compound & symmetry & method & result \\
\hline
La6S2SeTe3 & C2/m, #12 & r²SCAN+rVV10 & shortest La–S distance 2.93 Å; shortest La–Se distance 3.00 Å; shortest La–Te distance 3.22 Å \\
CaNiZn4 & Pmma, #51 & DFT-r2SCAN & shortest Ni–Zn distance 2.33 Å; shortest Ca–Ni distance 2.76 Å \\